Calculated properties

When tetragonal NbWC (space group No. 129) is calculated with optB86b-vdW, the unit cell volume (6 atoms) is 78.86 Å³ and the volume per atom is 13.14 Å³.
We ran r2SCAN+rVV10 on Li2HgSiTe4 (space group I-4) and found that its conventional cell volume is 487.4 Å³ and its number of atoms in the cell is 16.
We ran r²SCAN on rhombohedral NaSbSSe (space group No. 160) and found that its volume of the unit cell (hexagonal axes, 12 atoms) is 295.8 Å³.
We ran HSE06 on trigonal Ti3Nb3Al2C4 (space group No. 164) and found that its conventional cell volume is 154.7 Å³, its number of formula units Z is 1 and its volume per atom is 12.89 Å³.
When monoclinic AgHg2InSe2S2 (space group No. 8) is calculated with PET-MAD-S 1.6 (machine-learned potential), the volume of the unit cell (16 atoms) is 433.6 Å³.
When A15 Zr3Sn (space group Pm-3n) is calculated with PBE, the unit cell volume is 180.7 Å³, the number of atoms in the cell is 8 and the volume per atom is 22.59 Å³.
We ran PBE+D3 on zincblende GaN and found that its conventional cell volume (8 atoms) is 92.16 Å³ and its volume per atom is 11.52 Å³.
When tetragonal Cu3InSe4 (space group No. 121) is calculated with PBEsol, the unit cell volume is 347.7 Å³ and the number of formula units Z is 2.
We ran HISS on tetragonal TiAs (space group No. 129) and found that its volume of the unit cell (Z = 2) is 66.61 Å³.
We ran Stillinger-Weber (force field) on trigonal Cd3SSe2 (space group No. 156) and found that its volume of the unit cell (12 atoms) is 320.5 Å³.
When monoclinic Ag2SiTe3 (space group No. 14) is calculated with r²SCAN, the volume of the conventional unit cell is 710.2 Å³, the number of formula units Z is 4 and the volume per atom is 29.59 Å³.
We ran HSE06 on B20 PtAl (space group No. 198) and found that its unit cell volume (8 atoms) is 115.7 Å³ and its volume per atom is 14.46 Å³.
We ran r2SCAN+rVV10 on hexagonal Hf5Ge3 (space group No. 193) and found that its conventional cell volume is 300.5 Å³ and its number of atoms in the cell is 16.
We ran r2SCAN+rVV10 on hexagonal Sc3TiMnP5 (space group No. 187) and found that its cell volume V (Z = 4) is 686.0 Å³.
We ran r2SCAN+rVV10 on hexagonal TaC (space group No. 194) and found that its unit-cell volume is 176.5 Å³ and its number of formula units Z is 8.
When La2PtGe (space group R-3m) is calculated with r²SCAN, the cell volume (hexagonal axes) is 346.3 Å³, the number of atoms in the cell is 12 and the volume per atom is 28.86 Å³.
When tetragonal Ba2RuRhSn2 (space group No. 115) is calculated with r²SCAN, the cell volume V (Z = 1) is 174.4 Å³.
When cubic Ta6GeSi (space group No. 200) is calculated with r²SCAN, the cell volume is 134.8 Å³ and the number of formula units Z is 1.
We ran HSEsol on rhombohedral SrZrP2 (space group No. 166) and found that its unit cell volume (hexagonal axes) is 267.8 Å³, its number of formula units Z is 3 and its volume per atom is 22.32 Å³.
We ran r²SCAN on Cs3Mo15Te17 (space group P63/m) and found that its conventional cell volume (70 atoms) is 2040 Å³.
When Cs4Cu5In2HfF24 (space group P-1) is calculated with r2SCAN+U, the unit-cell volume (Z = 1) is 596.5 Å³.
When 211 MAX phase Ti2AlC is calculated with LDA, the cell volume (8 atoms) is 105.9 Å³.
We ran r²SCAN on Y4P2O3 (space group P-6m2) and found that its unit cell volume (Z = 1) is 164.9 Å³.
When orthorhombic Hf6MoIr5 (space group No. 65) is calculated with r²SCAN, the volume of the unit cell is 417.8 Å³ and the number of atoms in the cell is 24.
When orthorhombic HfZr2C (space group No. 20) is calculated with r²SCAN, the unit cell volume is 300.8 Å³ and the number of formula units Z is 4.
When C22H20N2O3 (space group P1) is calculated with r2SCAN+rVV10, the volume of the conventional unit cell (Z = 1) is 438.5 Å³.
We ran PBEsol on μ-phase Ta7Ni6 and found that its cell volume V (hexagonal axes) is 547.8 Å³, its number of atoms in the cell is 39 and its volume per atom is 14.05 Å³.
We ran PBE on monoclinic LiSn (space group No. 10) and found that its cell volume V is 124.8 Å³, its number of atoms in the cell is 6 and its volume per atom is 20.80 Å³.
We ran PBE on tetragonal CaIr4B4 (space group No. 86) and found that its unit cell volume (Z = 2) is 232.2 Å³.
When orthorhombic Au3Cu (space group No. 59) is calculated with WC, the unit cell volume (8 atoms) is 128.6 Å³.
We ran r2SCAN+rVV10 on orthorhombic KNbSe3 (space group No. 36) and found that its cell volume is 544.8 Å³ and its number of formula units Z is 4.
When pyrochlore NaTaO3 is calculated with LDA, the unit-cell volume (Z = 16) is 1099 Å³ and the volume per atom is 13.73 Å³.